DFT results

1. Ba2Sr4Ca5 (C2/m): r2SCAN shear modulus 7.0 GPa, Young's modulus 17.7 GPa, Poisson ratio 0.26, density 2.32 g/cm³, hydrostatic bulk modulus 12.2 GPa, universal anisotropy index 1.1
2. La2TeS (R-3m): r²SCAN+rVV10 shear modulus 35.7 GPa, Young's modulus 91.7 GPa, Poisson ratio 0.28, density 6.19 g/cm³, hydrostatic bulk modulus 70.9 GPa, universal anisotropy index 2.4
3. Mn2OsGe5 (P-4n2): r2SCAN shear modulus 69 GPa, Young's modulus 168 GPa
4. Mg2InWO6 (P1): r²SCAN+U shear modulus 79.6 GPa, Young's modulus 206 GPa, Poisson ratio 0.29, density 6.59 g/cm³, hydrostatic bulk modulus 167 GPa, universal anisotropy index 0.08
5. Mn2Pd (Cmmm): r2SCAN shear modulus 59 GPa, Young's modulus 153 GPa
6. Y3MnNi8 (R3m): r2SCAN shear modulus 52.8 GPa, Young's modulus 140 GPa, Poisson ratio 0.33, density 7.63 g/cm³, hydrostatic bulk modulus 134 GPa, universal anisotropy index 0.16
7. SnGe2Se3 (P3m1): r²SCAN+rVV10 shear modulus 24.0 GPa, Young's modulus 59.5 GPa, Poisson ratio 0.24, density 5.71 g/cm³, hydrostatic bulk modulus 33.3 GPa, universal anisotropy index 4.1
8. SrY3Ag4 (P4/mmm): r2SCAN shear modulus 24.6 GPa, Young's modulus 65.0 GPa, Poisson ratio 0.32, density 6.54 g/cm³, hydrostatic bulk modulus 59.4 GPa, universal anisotropy index 0.07
9. Zr6MnBi2 (P-62m): r2SCAN shear modulus 51 GPa, Young's modulus 132 GPa
10. TiRh4Zn3 (P4/mmm): r2SCAN shear modulus 86.1 GPa, Young's modulus 227 GPa, Poisson ratio 0.31, density 10.1 g/cm³, hydrostatic bulk modulus 204 GPa, universal anisotropy index 0.29
11. SmMgPt (P-62m): r2SCAN shear modulus 23.0 GPa, Young's modulus 63.3 GPa, Poisson ratio 0.38, density 9.32 g/cm³, hydrostatic bulk modulus 86.7 GPa, universal anisotropy index 0.20
12. SrC2O4·H2O (P-1): r2SCAN shear modulus 14.0 GPa, Young's modulus 36.8 GPa, Poisson ratio 0.31, density 2.62 g/cm³, hydrostatic bulk modulus 20.6 GPa, universal anisotropy index 15